Compound & Symmetry & Theory & Result \\
\hline
bcc Fe & - & DFT (PBEsol) & unit-cell volume (2 atoms) 21.69 Å³ \\
O$_4$TiV & P$\bar{4}$2$_1$m & MACE-MPA-0 (machine-learned potential) & volume of the conventional unit cell 126.6 Å³; number of formula units Z 2 \\
Ta5WSn2 & P-4m2 & MACE-MPA-0 (machine-learned potential) & unit-cell volume 145.9 Å³; number of formula units Z 1; volume per atom 18.23 Å³ \\
NdO$_4$Ta & C2/c & r2SCAN meta-GGA & unit-cell volume (Z = 4) 318.7 Å³ \\